1. Na$_3$MoO$_3$N (space group Pmn2$_1$, #31): hybrid DFT (HSE06) computed bandgap 5.06 eV
2. HgCd$_2$Se$_3$ (space group Cc, #9), cadmium vacancy defect (Vac$_\text{Cd}$), site 4a at 0.0 0.25 0.5: r2SCAN+rVV10 with HSE06 band edges (remark: further charges may be stable) (2+/0) level relative to the valence band maximum 0.30 eV, (2+/0) level's depth below the conduction band minimum 0.64 eV, (0/2-) level relative to the valence band maximum 0.39 eV, (0/2-) level's depth below the conduction band minimum 0.54 eV
3. SiO2, Al migration by the interstitial mechanism, α-quartz, charge +3: RPA+ on r2SCAN's orbitals (remark: this method missed its lab check) ΔE$_m$ ([0 0 1] direction) 0.17 eV
4. Ca$_3$IrSn$_3$ (space group C2/m, #12): DFT (r2SCAN) iridium 5d occupation number per atom 8.4, mean energy of the filled iridium 5d states measured from the Fermi level -2.24 eV, tin 5s occupation number per atom 1.6, mean energy of the filled tin 5s states measured from the Fermi level -7.41 eV, tin 5p occupation number per atom 3.4, mean energy of the filled tin 5p states measured from the Fermi level -2.28 eV
5. C$_{12}$H$_{12}$MnN$_{10}$O$_2$S$_2$ (space group P2$_1$/c, #14): r2SCAN+rVV10 EFG V$_{zz}$ (Mn) -2.66 ×10²¹ V/m², manganese electric field gradient (EFG) asymmetry parameter 0.75, magnitude of the Mn quadrupole coupling constant 21.3 MHz, Mn NQR frequency ν$_{NQR}$ (highest line) 5.86 MHz, EFG V$_{zz}$ (O) -13.7 ×10²¹ V/m², oxygen electric field gradient (EFG) asymmetry parameter 0.76
6. Ti$_2$ON (space group P4/mmm, #123): DFT (r2SCAN) (remark: has imaginary modes; without LO-TO splitting) highest phonon wavenumber at q = 0 (without LO–TO splitting) 528 1/cm
7. KNa$_2$P$_3$O$_9$ (space group P$\bar{1}$, #2), magnesium incorporated on the sodium sublattice (Mg$_\text{Na}$), site 2i at 0.23 0.93 0.83, in the growth that favours it most: r2SCAN with HSE06 band edges (remark: further charges may be stable) formation energy with the Fermi level at midgap 0.40 eV
8. Ba$_4$La$_2$Cu$_6$O$_{13}$ (space group Fmmm, #69): r2SCAN+U average atomic basin volume of barium from Bader analysis 23.2 Å^3, average atomic basin volume of lanthanum from Bader analysis 17.1 Å^3, average atomic basin volume of copper from Bader analysis 12.2 Å^3, average atomic basin volume of oxygen from Bader analysis 12.9 Å^3
9. Ba$_2$AgP (space group R3m, #160): r2SCAN+rVV10 barium 5p occupation number per atom 6.0, centroid of the occupied Ba 5p PDOS (E$_{VBM}$ = 0) -12.70 eV, silver 4d occupation number per atom 9.9, centroid of the occupied Ag 4d PDOS (E$_{VBM}$ = 0) -3.80 eV, phosphorus 3p occupation number per atom 4.9, centroid of the occupied P 3p PDOS (E$_{VBM}$ = 0) -0.39 eV
10. TiNbMoCu (space group F$\bar{4}$3m, #216): DFT (r2SCAN) lattice parameter a 6.286 Å, density ρ 8.031 g cm⁻³, avg. NN distance r$_{NN}$ 2.722 Å, minimum distance from Nb to its nearest neighbors 2.722 Å, longest Nb–X distance (X = first-shell neighbor) 2.722 Å
11. Zr$_5$Al$_2$Sn (space group I4/mcm, #140): DFT (r2SCAN) EFG V$_{zz}$ (Al) -2.18 ×10²¹ V/m², aluminum electric field gradient (EFG) asymmetry parameter 0.04, magnitude of the Al quadrupole coupling constant 7.74 MHz, Al NQR frequency ν$_{NQR}$ (highest line) 2.32 MHz, EFG V$_{zz}$ (Sn) 0.84 ×10²¹ V/m², tin electric field gradient (EFG) asymmetry parameter 0.19
12. C$_{11}$H$_8$BrHgI$_2$N$_3$O (space group C2/m, #12): r2SCAN+rVV10 minimum Hg–N interatomic distance 2.48 Å, minimum Hg–I interatomic distance 2.65 Å
13. BaAuScSe$_3$ (space group P2$_1$/m, #11): r2SCAN+rVV10 bulk modulus K 52 GPa
14. La$_2$IrAu$_3$Ga$_4$ (space group P$\bar{4}$m2, #115): DFT (r2SCAN) interband ε$_2$ at 3 eV 9.6, interband ε$_2$ at 5 eV 7.9
15. Ba2Pd6SbTe (space group C2/m): DFT (r2SCAN) small-sphere absorption in water over the 400–700 nm range 19 μm²/μm³, small-sphere absorption in water over the 700–1350 nm range 6.6 μm²/μm³
16. Sr$_2$Cu$_2$CdGe$_3$ (space group Amm2, #38): LDA+SOC mean density of states in a window of roughly ±0.2 eV centred on E$_F$ 0.503 states/eV per atom
17. C$_{10}$H$_8$CdN$_2$O$_2$S$_2$ (space group P2$_1$/c, #14): r2SCAN+rVV10 shifted to the HSE06 gap refractive index n (λ → ∞) 2.01, ε$_{inf}$ 4.04, n at 589 nm 2.10, zero-frequency electronic birefringence Δn(0) 0.375, birefringence (λ = 589 nm) 0.428, Abbe's number 13
18. ScWTc$_2$ (space group Fm$\bar{3}$m, #225): DFT (r2SCAN) computed bandgap 0.00 eV
19. CdHg$_2$ZnTe$_4$ (space group P$\bar{4}$m2, #115), +2% biaxial strain in the (110) plane, other dimensions held: hybrid DFT (HSE06) computed E$_g$^dir 0.577 eV, E$_{strained}$ − E$_{unstrained}$ 7.276 meV per atom, avg. in-plane stress (+ = tension) 1.656 GPa
20. PdAl (space group P2$_1$3, #198): DFT (r2SCAN) averaged Pd self-IFC 140 N/m, averaged Al self-IFC 124 N/m
21. chalcopyrite copper aluminium ditelluride, fluorine incorporated on the tellurium sublattice (F$_\text{Te}$): r2SCAN+rVV10 with HSE06 band edges zero-phonon transition energy for hole capture by the q = 0 defect 1.23 eV, reorganisation energy λ for hole capture by a centre of charge 0 0.54 eV, average phonon energy ⟨ħω⟩ for hole trapping at a defect of charge 0 21 meV, lower bound on the Huang–Rhys factor S for hole capture in charge state 0 25.8, classical energy barrier for hole capture by multiphonon emission at charge 0 0.22 eV, emission maximum assuming radiative hole capture by a center of charge 0 0.69 eV
22. CrV$_6$Sb$_3$O$_{24}$ (space group R3, #146): r2SCAN+U shifted to the HSE06 gap direct absorption edge (α = 1 μm⁻¹) 3.67 eV, computed onset energy in excess of the band gap E$_g$ 0.21 eV, direct absorption edge (α = 10 μm⁻¹) 4.48 eV, absorption coefficient at 589 nm from direct transitions 0.00 per μm, ideal solar cell efficiency for a 0.5 μm thick absorber with direct absorption only 0.7 %
23. Bi2Te3 (space group C2/m), Pb on Bi's site, site 4i at 0.23 0 0.69, in the growth that favours it most: r2SCAN+rVV10 with HSE06 band edges formation energy (charge +1, Fermi level at VBM) 0.85 eV, formation energy (charge -1, Fermi level at VBM) 1.50 eV
24. PdPS (palladium phosphide sulfide) (space group Pbcn, #60): r2SCAN+rVV10 in-plane m$_e$* 0.58 m_0, electron effective mass m$_n$* (density of states) 2.5 m_0, conduction band effective density of states N$_c$ at 300 K 1e+20 per cm³, CB1–CB2 separation 0.00 eV, m$_h$* 2.0 m_0, effective hole mass in the layer plane 4.5 m_0
25. NaInO$_2$ (sodium indate) (space group R$\bar{3}$m, #166), -2.4% uniaxial strain along [1-100]: SevenNet-l3i5 (machine-learned potential) volume per atom 12.8 A^3/atom
26. Cu2Se3O6 (space group P-1): r2SCAN+rVV10 average atomic basin volume of copper from Bader analysis 11.9 Å^3, average atomic basin volume of selenium from Bader analysis 19.3 Å^3, average atomic basin volume of oxygen from Bader analysis 14.5 Å^3
27. Li4Ti4Pt4Al3Ga (space group I4mm): hybrid DFT (HSE06) (remark: doubtful: it includes the strain energy of another functional's geometry) ΔH$_{mix}$ relative to LiTiPtGa (P4/nmm) and LiTiPtAl (P4/nmm) 0.695 meV per atom
28. cubic ZrW$_2$(110)/rhombohedral GeTe(11$\bar{2}$0): r2SCAN+rVV10 shortest film–substrate distance 2.47 Å, dipole potential step across the interface -0.80 eV
29. La$_5$IrIn$_2$ (space group Pbam, #55): DFT (r2SCAN) real part of the dielectric function at 633 nm -2.9, imaginary permittivity ε″ at 633 nm 18
30. Fe$_2$SbAs$_3$ (space group Pm, #6): DFT (r2SCAN) ρ × λ (worst axis) 122 ×10⁻¹⁶ Ω m², current spin polarization 15 %
31. Ba$_7$TiN$_6$ (space group Pbcn, #60): DFT (r2SCAN) conduction-band effective mass along c 0.64 m_0, effective electron mass in the a direction 1.4 m_0, electron effective mass along b 2.2 m_0
32. SrCa$_2$LaPd (space group P4/mmm, #123): DFT (r2SCAN) interband ε$_2$ at 0.5 eV 57, interband ε$_2$ at 0.75 eV 35, interband ε$_2$ at 1 eV 23, interband ε$_2$ at 1.25 eV 23, interband ε$_2$ at 1.5 eV 19, interband ε$_2$ at 2 eV 9.5